1. beta-Zn2P2O7 [C2/m]: PET-MAD-S 1.6 (machine-learned potential) cell volume (Z = 2) 236.1 Å³, volume per atom 10.73 Å³
2. CdInSbTe [R3m, #160]: r2SCAN+rVV10 unit-cell volume (hexagonal axes) 416.2 Å³, number of atoms in the cell 12